[DFT (r2SCAN)] Zr2Pt9In (space group P4/mmm, #123): hull distance = 0.0 meV/atom, cohesive energy E_c = 6.33 eV/atom, total DOS at the Fermi energy = 0.34 per eV per atom, bare Sommerfeld coefficient = 9.7 mJ/(mol K²), mass density = 17.5 g/cm³, ΔH_f (incl. SOC) = -0.885 eV/atom
[r2SCAN+rVV10] amorphous Si0.75B0.25O0.8N0.71 (remark: a learned potential made the glass): phonon contribution to the entropy at 300 K = 1.36 k_B per atom, zero-point vibrational energy (ZPVE) = 115 meV/atom
[DFT (r2SCAN)] VS (space group Cmcm, #63): vibrational entropy S_vib at T = 50 K = 2.0 J/(mol K), vibrational entropy S_vib at T = 100 K = 10.6 J/(mol K), vibrational entropy S_vib at T = 200 K = 31.8 J/(mol K), vibrational entropy S_vib at T = 298 K = 48.4 J/(mol K), vibrational entropy S_vib at T = 600 K = 81.0 J/(mol K), vibrational entropy S_vib at T = 1000 K = 106.0 J/(mol K) [experimental value: VS (phase not stated): standard entropy = 60.7 J/(mol K) (298 K)]
[DFT (r2SCAN)] ScCu4Si2 (space group P42/mnm, #136): hull distance = 13 meV/atom, cohesive energy E_c = 4.50 eV/atom, total DOS at the Fermi energy = 0.35 per eV per atom, bare Sommerfeld coefficient = 5.74 mJ/(mol K²), mass density = 6.23 g/cm³
[PBEsol+DMFT] Ti4ZnCoN2 (space group Amm2, #38), biaxial ε_∥ = -2.4%, (010) plane: electronic specific heat coefficient = 15.552 mJ/(mol K²)
[r2SCAN+rVV10] NbMoS4 (space group P-6m2, #187): hull distance = 20 meV/atom, cohesive energy E_c = 5.27 eV/atom, total DOS at the Fermi energy = 0.15 per eV per atom, bare Sommerfeld coefficient = 2.04 mJ/(mol K²), mass density = 4.69 g/cm³
[DFT (r2SCAN)] CaRh4P2 (space group P42/mnm, #136): hull distance = 44 meV/atom, cohesive energy E_c = 5.24 eV/atom, total DOS at the Fermi energy = 0.45 per eV per atom, bare Sommerfeld coefficient = 7.35 mJ/(mol K²), mass density = 8.12 g/cm³
[PBEsol+DMFT] CoCrN2 (space group P63mc): electronic specific heat coefficient = 15.268 mJ/(mol K²)
[PET-MAD, harmonic, on a structure that the potential relaxed and DFT didn't] HfNb2O7 (space group C2/c, #15): edge ratio ν_high/ν_low of the lowest-lying vibrational band gap predicted by an ML potential (1 for a gapless spectrum) = 1, MLIP zero-point energy E_ZPE = 66.6 meV/atom, S_vib (298 K, MLIP) = 196 J/(mol K)
[DFT (r2SCAN)] LiPb2OsO6 (space group I4/m, #87): hull distance = 0.0 meV/atom, cohesive energy E_c = 4.60 eV/atom, total DOS at the Fermi energy = 0.21 per eV per atom, bare Sommerfeld coefficient = 4.9 mJ/(mol K²), mass density = 9.49 g/cm³, ΔH_f (incl. SOC) = -1.296 eV/atom
[PBEsol+DMFT] MnRu5Al10 (space group I4mm, #107): electronic specific heat coefficient = 60.72 mJ/(mol K²)
[DFT (r2SCAN)] SrCa3GeSi3 (space group Pmm2): hull distance = 19 meV/atom, cohesive energy E_c = 3.86 eV/atom, total DOS at the Fermi energy = 0.35 per eV per atom, bare Sommerfeld coefficient = 6.64 mJ/(mol K²), mass density = 3.03 g/cm³
[DFT (r2SCAN)] Ti4Co7Si6 (space group Im-3m, #229): hull distance = 20 meV/atom, cohesive energy E_c = 5.35 eV/atom, total DOS at the Fermi energy = 0.59 per eV per atom, bare Sommerfeld coefficient = 23.6 mJ/(mol K²), mass density = 6.25 g/cm³
[DFT (r2SCAN)] Y2MgZn4Al3 (space group P-4m2, #115): hull distance = 40 meV/atom, cohesive energy E_c = 3.04 eV/atom, total DOS at the Fermi energy = 0.33 per eV per atom, bare Sommerfeld coefficient = 7.8 mJ/(mol K²), mass density = 4.78 g/cm³
[DFT (r2SCAN)] C15 LaNi2 (space group Fd-3m): vibrational entropy S_vib at T = 50 K = 16.5 J/(mol K), vibrational entropy S_vib at T = 100 K = 46.5 J/(mol K), vibrational entropy S_vib at T = 200 K = 90.3 J/(mol K), vibrational entropy S_vib at T = 298 K = 118.8 J/(mol K), vibrational entropy S_vib at T = 600 K = 170.1 J/(mol K), vibrational entropy S_vib at T = 1000 K = 207.9 J/(mol K) [experimental value: LaNi2 (phase not stated): standard entropy = 121.95 J/(mol K) (298.15 K, heat capacity integration)]
[r2SCAN+U] CoWO3F2 (space group Cmcm): vibrational entropy S_vib at T = 50 K = 13.3 J/(mol K), vibrational entropy S_vib at T = 100 K = 43.4 J/(mol K), vibrational entropy S_vib at T = 200 K = 106.4 J/(mol K), vibrational entropy S_vib at T = 298 K = 156.1 J/(mol K), vibrational entropy S_vib at T = 600 K = 261.1 J/(mol K), vibrational entropy S_vib at T = 1000 K = 345.8 J/(mol K)
[DFT (r2SCAN)] Cd2SrO3 (space group P-3m1, #164): standard entropy at 298.15 K = 165.36 J/(mol K)
[r2SCAN+rVV10] Cu2SbTe2 (space group P63/mmc, #194): hull distance = 34 meV/atom, cohesive energy E_c = 3.26 eV/atom, total DOS at the Fermi energy = 0.43 per eV per atom, bare Sommerfeld coefficient = 5.10 mJ/(mol K²), mass density = 7.41 g/cm³, ΔH_f (incl. SOC) = -0.047 eV/atom
[DFT (r2SCAN)] PbDyCuSe3 (space group Pnma, #62): C_V,m at 50 K = 73.8 J/(mol K), C_V,m at 100 K = 119.4 J/(mol K), C_V,m at 200 K = 141.0 J/(mol K), C_V,m at 298 K = 145.8 J/(mol K), C_V,m at 600 K = 148.8 J/(mol K), C_V,m at 1000 K = 149.4 J/(mol K)
[PBEsol+DMFT] CuCo6Pd (space group Amm2, #38): electronic specific heat coefficient = 209.84 mJ/(mol K²)
[PBEsol+DMFT] TiMoVO6(100) (space group P42nm, #102), 4.7 Å thick film: electronic specific heat coefficient = 81.531 mJ/(mol K²)
[DFT (r2SCAN)] YPd3P2 (space group C2/m, #12): hull distance = 25 meV/atom, cohesive energy E_c = 4.82 eV/atom, total DOS at the Fermi energy = 0.34 per eV per atom, bare Sommerfeld coefficient = 4.74 mJ/(mol K²), mass density = 7.92 g/cm³
[DFT (r2SCAN)] Cu5Au2Ga (space group I4/mmm, #139): hull distance = 23 meV/atom, cohesive energy E_c = 3.70 eV/atom, total DOS at the Fermi energy = 0.28 per eV per atom, bare Sommerfeld coefficient = 5.36 mJ/(mol K²), mass density = 12.15 g/cm³, ΔH_f (incl. SOC) = -0.064 eV/atom
[PET-OMAD-S (machine-learned potential)] ordered Mg0.75Cd0.25Se (space group P-43m, #215): average linear thermal expansion coefficient at 300 K = 3.465 ppm/°C, Grüneisen γ(300 K) = 0.336, constant-pressure heat capacity (Cp) at 300 K = 46.72 J/(mol K), standard entropy at 298.15 K = 73.66 J/(mol K)